Simulation summary

## Nb₄ZnC₂P in Amm2
MACE-MPA-0 (machine-learned potential) results
unit cell volume: 229.6 Å³
number of atoms in the cell: 16
volume per atom: 14.35 Å³

## Mg₂SnZn₉O₁₂ in P31m
MACE-MPA-0 (machine-learned potential) results
unit cell volume (24 atoms): 309.0 Å³